[r2SCAN] Al2Se2S (Imm2): shear modulus = 22 GPa, Young's modulus = 54 GPa
[r2SCAN+rVV10] Cu5Te2F (I-4c2, no. 120): energy of formation = -0.25 eV/atom
[rev-vdW-DF2] La8P4SeS2 (C2/m, no. 12) (remark: doubtful: it includes the strain energy of another functional's geometry): energy of formation = -1.78 eV/atom
[r2SCAN] Ga2Sr5 (Ibam, no. 72): field gradient Vzz (Ga) = 0.22 ×10²¹ V/m², field gradient's asymmetry (Ga) = 1, quadrupole coupling size (Ga) = 0.913 MHz, highest NQR line (Ga) = 0.527 MHz
[r2SCAN with HSE06 band edges] ZnP2S6 (C2/c), S vacancy, site 8f at 0.13 0.29 0.1, in the growth that favours it most (remark: further charges may be stable): formation energy with Fermi level in mid gap = 1.27 eV
[r2SCAN] AgZn5C3 (P1): energy of formation = 0.01 eV/atom
[r2SCAN+rVV10 with HSE06 band edges] orthorhombic silicon disulfide, Vac_S (remark: further charges may be stable): emission width at 300 K (hole capture at charge -1) = 0.49 eV
[r2SCAN] Cu2BaAs2 (101) (I4/mmm, no. 139), As-terminated, with Cu beneath: tensile surface stress averaged over directions = 1.4 N/m